Calculated properties

At the r2SCAN with HSE06 band edges level, Ga vacancy in Ga27As26N (P1) (site 1a at 0.52 0.04 0.84) shows an unpaired electron number in the q = +1 state of 0.00, an unpaired electron number in the q = -2 state of 1 and an unpaired electron number in the q = -3 state of 0.00. According to r2SCAN with HSE06 band edges, v_{Ta} in Sr2TaN3 (C2/c) has an unpaired electron number in the q = -5 state of 0.00. According to r2SCAN with HSE06 band edges, Br_{S} in Ca2P2S6 (P2_1/c) (Wyckoff position 4e at (0.38, 0.01, 0.76)) has an unpaired electron number in the q = +1 state of 0.00, an unpaired electron number in the q = 0 state of 1 and an unpaired electron number in the q = -1 state of 0.00. At the r2SCAN with HSE06 band edges level, v_{S} in NdSF (P4/nmm) (remark: further charges may be stable) shows an unpaired electron number in the q = +2 state of 0.00 and an unpaired electron number in the q = +1 state of 1. At the r2SCAN with HSE06 band edges level, Se_{P} in SrP2 (P2_1/c) (Wyckoff position 4e at (0.29, 0.63, 0.93)) shows an unpaired electron number in the q = +1 state of 0.00, an unpaired electron number in the q = 0 state of 1 and an unpaired electron number in the q = -1 state of 0.00. At the r2SCAN with HSE06 band edges level, v_{O} in SrY2O4 (strontium yttrate) (Cmcm) (Wyckoff site 4c, atomic coordinates 0, 0.45, 0.25) (remark: further charges may be stable) shows an unpaired electron number in the q = +2 state of 0.00, an unpaired electron number in the q = +1 state of 1 and an unpaired electron number in the q = 0 state of 0.00. At the r2SCAN with HSE06 band edges level, Al_{Zn} in Sr2ZnMoO6 (I4/m) (remark: further charges may be stable) shows an unpaired electron number in the q = +1 state of 0.00 and an unpaired electron number in the q = 0 state of 1. According to r2SCAN+rVV10 with HSE06 band edges, In_{Cd} in MgCdTe2 (P-4m2) has an unpaired electron number in the q = +1 state of 0.00, an unpaired electron number in the q = 0 state of 1 and an unpaired electron number in the q = -1 state of 0.00. At the r2SCAN with HSE06 band edges level, v_{O} in wolframite-type magnesium wolframate (4g site at (0.28, 0.39, 0.06)) (remark: further charges may be stable) shows an unpaired electron number in the q = +2 state of 0.00, an unpaired electron number in the q = +1 state of 1 and an unpaired electron number in the q = 0 state of 0.00. According to r2SCAN with HSE06 band edges, O_{i} in CsNO2 (caesium nitrite) (P3_121) has an unpaired electron number in the q = 0 state of 0.00, an unpaired electron number in the q = -1 state of 1 and an unpaired electron number in the q = -2 state of 0.00. According to r2SCAN with HSE06 band edges, Sb_{Al} in Al8SbAs7 (F-43m) (Wyckoff position 16e at (0.62, 0.62, 0.62)) (remark: further charges may be stable) has an unpaired electron number in the q = +2 state of 0.00, an unpaired electron number in the q = +1 state of 1 and an unpaired electron number in the q = 0 state of 0.00. According to r2SCAN with HSE06 band edges, Zr_{Lu} in Lu2ZrO5 (Cmcm) (remark: further charges may be stable) has an unpaired electron number in the q = +1 state of 0.00 and an unpaired electron number in the q = 0 state of 1. According to r2SCAN+rVV10 with HSE06 band edges, As_{Se} in K3NbSe4 (Pnma) (Wyckoff site 4c, atomic coordinates 0.48, 0.25, 0.08) (remark: further charges may be stable) has an unpaired electron number in the q = 0 state of 1 and an unpaired electron number in the q = -1 state of 0.00. At the r2SCAN with HSE06 band edges level, C_{O} in Sr3P6O6N8 (P-3) shows an unpaired electron number in the q = -2 state of 0.00. At the r2SCAN+rVV10 with HSE06 band edges level, Sb on Sn's site in chalcopyrite CdSnP2 (I-42d) shows an unpaired electron number in the q = +1 state of 0.00 and an unpaired electron number in the q = 0 state of 1. At the r2SCAN with HSE06 band edges level, Nb on Zr's site in Ca2HfZrO6 (P21/c) (remark: further charges may be stable) shows an unpaired electron number in the q = +1 state of 0.00, an unpaired electron number in the q = 0 state of 1, an unpaired electron number in the q = -1 state of 2 and an unpaired electron number in the q = -2 state of 3. According to r2SCAN with HSE06 band edges, v_{B} in takedaite (tricalcium borate) has an unpaired electron number in the q = +2 state of 1, an unpaired electron number in the q = +1 state of 0.00, an unpaired electron number in the q = 0 state of 1, an unpaired electron number in the q = -1 state of 0.00, an unpaired electron number in the q = -2 state of 1 and an unpaired electron number in the q = -3 state of 0.00. According to r2SCAN with HSE06 band edges, Si on Be's site in BeZnSi2As4 (I-4) (remark: further charges may be stable) has an unpaired electron number in the q = +2 state of 0.00, an unpaired electron number in the q = +1 state of 1 and an unpaired electron number in the q = 0 state of 0.00. According to r2SCAN+rVV10 with HSE06 band edges, v_{H} in C6H3Cl2OTl (P2_1/c) (Wyckoff position 4e at (0.14, 0.68, 0.57)) has an unpaired electron number in the q = 0 state of 1 and an unpaired electron number in the q = -1 state of 0.00. According to r2SCAN with HSE06 band edges, Be on B's site in Ba2(BO3)Br (P-3m1) (remark: further charges may be stable) has an unpaired electron number in the q = 0 state of 1 and an unpaired electron number in the q = -1 state of 0.00. According to r2SCAN with HSE06 band edges, interstitial Ba in Ba4Sb6O19 (I23) (remark: further charges may be stable) has an unpaired electron number in the q = +2 state of 0.00 and an unpaired electron number in the q = +1 state of 1. At the r2SCAN with HSE06 band edges level, N_{Se} in Cu2MgSiTeSe3 (Cm) (Wyckoff position 2a (0.89, 0, 0.74)) (remark: further charges may be stable) shows an unpaired electron number in the q = 0 state of 1 and an unpaired electron number in the q = -1 state of 0.00. According to r2SCAN with HSE06 band edges, N_{Al} in GaAl3N4 (Pm) (Wyckoff site 1b, x = 1.0, y = 0.5, z = 0.5) has an unpaired electron number in the q = +2 state of 0.00, an unpaired electron number in the q = +1 state of 1, an unpaired electron number in the q = 0 state of 0.00, an unpaired electron number in the q = -1 state of 1, an unpaired electron number in the q = -2 state of 0.00 and an unpaired electron number in the q = -3 state of 1. According to r2SCAN+rVV10 with HSE06 band edges, v_{Ge} in Ge2SiAs3 (C2/m) (site multiplicity 4, Wyckoff letter i, coordinates 0.26, 0, 0.7) (remark: further charges may be stable) has an unpaired electron number in the q = -1 state of 1.